DFT results

Task: estimate the r2SCAN meta-GGA result for Cu$_2$FeInS$_4$ (#121).
Answer: C$_V$,m at 50 K 55.2 J/(mol K), C$_V$,m at 100 K 108.0 J/(mol K), C$_V$,m at 200 K 163.2 J/(mol K), C$_V$,m at 298 K 181.6 J/(mol K), C$_V$,m at 600 K 194.4 J/(mol K) and C$_V$,m at 1000 K 197.6 J/(mol K)

Q: What does PBEsol+DMFT give for Co3Ni5 (P4/mmm)?
A: The electronic heat capacity coefficient is 167.60 mJ/(mol K²).

Task: estimate the r2SCAN meta-GGA result for NaNbSeS (P63mc).
Answer: C$_V$,m at 50 K 16.8 J/(mol K), C$_V$,m at 100 K 50.4 J/(mol K), C$_V$,m at 200 K 81.2 J/(mol K), C$_V$,m at 298 K 90.8 J/(mol K), C$_V$,m at 600 K 97.2 J/(mol K) and C$_V$,m at 1000 K 98.8 J/(mol K)

Task: estimate the r2SCAN, quasi-harmonic to first order, at constant pressure, with the electrons' part, if any result for Li3Nb3Mo4B20 (Imm2).
Answer: r2SCAN-calculated heat capacity Cp at room temperature 465 J/(mol K)

Task: estimate the PET-OMat, harmonic, at constant volume, on a structure that the potential relaxed and DFT didn't result for Y3MnO6 (Cmc21).
Answer: constant-volume heat capacity C$_V$ at 298 K (MLIP, harmonic approximation) 205 J/(mol K)

Q: What does r2SCAN, harmonic, at constant volume give for CuCd26Se26I (F-43m) (element: I)?
A: The harmonic vibrational heat capacity at 298 K calculated with r2SCAN is 1301 J/(mol K).

Q: What does r2SCAN+rVV10 give for MnZrSe$_4$ (#10)?
A: The ΔE$_{hull}$ is 79 meV per atom, the E$_{coh}$ is 4.44 eV atom⁻¹, the electronic density of states at the Fermi level N(E$_F$) is 0.05 per eV per atom, the Sommerfeld constant without mass enhancement is 0.78 mJ/(mol K²) and the mass density is 5.47 g/cm3.

Q: What does r2SCAN meta-GGA give for TaFe$_4$Ni (#216)?
A: The ΔE$_{hull}$ is 130 meV per atom, the E$_{coh}$ is 5.19 eV atom⁻¹, the electronic density of states at the Fermi level N(E$_F$) is 0.46 per eV per atom, the Sommerfeld constant without mass enhancement is 6.42 mJ/(mol K²), the mass density is 10.25 g/cm3 and the DFT+SOC formation energy is 0.023 eV atom⁻¹.